NaPtCu intermetallic (#74), (101) face; RPBE; CO adsorption energy using the revised PBE functional of Hammer, Hansen and Nørskov: -1.60 eV